Simulation summary

LaTeF (space group P6_3/mmc, No. 194), 600 K by r2SCAN => median mean free path Λ of thermal energy carriers 9.1 nm, median group speed of heat-conducting phonon modes 2.1 km/s, τ_median of heat-conducting phonons 5.0 ps
MnCr2TeO8 (space group Cmmm), at 600 K by r2SCAN+U => median mean free path Λ of thermal energy carriers 34 nm, median group speed of heat-conducting phonon modes 4.2 km/s, τ_median of heat-conducting phonons 7.6 ps
Ba2HfTiO6 (space group P4mm), at 600 K by r2SCAN => median mean free path Λ of thermal energy carriers 7.9 nm, median group speed of heat-conducting phonon modes 2.9 km/s, τ_median of heat-conducting phonons 3.1 ps
CaCr2O4 (calcium chromite) (space group Pnma, No. 62), 300 K by r2SCAN+U => median mean free path Λ of thermal energy carriers 52 nm, median group speed of heat-conducting phonon modes 4.5 km/s, τ_median of heat-conducting phonons 9.6 ps
monoclinic germanium arsenide, 300 K by r2SCAN+rVV10 => median mean free path Λ of thermal energy carriers 93 nm, median group speed of heat-conducting phonon modes 2.1 km/s, τ_median of heat-conducting phonons 41 ps
Mg3Nb6O11 (space group P-3m1, No. 164), 600 K by r2SCAN => median mean free path Λ of thermal energy carriers 46 nm, median group speed of heat-conducting phonon modes 4.0 km/s, τ_median of heat-conducting phonons 10 ps
GeSbP (space group Pm, No. 6), 600 K by r2SCAN+rVV10 => median mean free path Λ of thermal energy carriers 38 nm, median group speed of heat-conducting phonon modes 2.0 km/s, τ_median of heat-conducting phonons 23 ps
CaAs2O6 (space group P-31m), at 300 K by r2SCAN => median mean free path Λ of thermal energy carriers 35 nm, median group speed of heat-conducting phonon modes 3.8 km/s, τ_median of heat-conducting phonons 10 ps
RbMnAs (space group P4/nmm, No. 129), 300 K by r2SCAN+rVV10 => median mean free path Λ of thermal energy carriers 31 nm, median group speed of heat-conducting phonon modes 1.9 km/s, τ_median of heat-conducting phonons 14 ps
BaDy2CuO5 (space group Pnma), at 600 K by r2SCAN => median mean free path Λ of thermal energy carriers 25 nm, median group speed of heat-conducting phonon modes 2.6 km/s, τ_median of heat-conducting phonons 7.6 ps
CdAs2O6 (cadmium metaarsenate) (space group P-31m, No. 162), 300 K by r2SCAN => median mean free path Λ of thermal energy carriers 24 nm, median group speed of heat-conducting phonon modes 3.2 km/s, τ_median of heat-conducting phonons 8.9 ps
TcCl3 (space group C2/m), at 600 K by r2SCAN+rVV10 => median mean free path Λ of thermal energy carriers 23 nm, median group speed of heat-conducting phonon modes 2.7 km/s, τ_median of heat-conducting phonons 7.2 ps
Sr3TeSe2 (space group P-3m1, No. 164), 300 K by r2SCAN+rVV10 => median mean free path Λ of thermal energy carriers 28 nm, median group speed of heat-conducting phonon modes 1.9 km/s, τ_median of heat-conducting phonons 14 ps
BiRuTe (space group P2_1/c, No. 14), 600 K by r2SCAN => median mean free path Λ of thermal energy carriers 58 nm, median group speed of heat-conducting phonon modes 2.3 km/s, τ_median of heat-conducting phonons 22 ps
LiNbO2 (lithium niobite) (space group R3m, No. 160), 300 K by r2SCAN => median mean free path Λ of thermal energy carriers 29 nm, median group speed of heat-conducting phonon modes 5.1 km/s, τ_median of heat-conducting phonons 5.2 ps
BaScSe2F (space group P4/mmm, No. 123), 300 K by r2SCAN => median mean free path Λ of thermal energy carriers 8.8 nm, median group speed of heat-conducting phonon modes 2.7 km/s, τ_median of heat-conducting phonons 2.4 ps